Computed values

r2SCANh gives inverse spinel NiFe2O4 [Imma] a computed minimum direct energy gap of 2.38 eV.

HSE06 hybrid DFT predicts that BaB6 [Pm-3m] has a computed minimum direct energy gap of 0.39 eV.

HSE06 hybrid DFT gives SrAg2O2 [I4_1/amd] a computed minimum direct energy gap of 2.67 eV and a computed fundamental gap including spin–orbit effects of 2.65 eV.

HSE06 hybrid DFT predicts that chalcopyrite CuAlSe2 [I-42d] has a computed minimum direct energy gap of 2.28 eV and a computed fundamental gap including spin–orbit effects of 2.24 eV. Experimentally, it has a band gap of 2.65 eV (chalcopyrite, 110 K) and a band gap of 2.7 eV.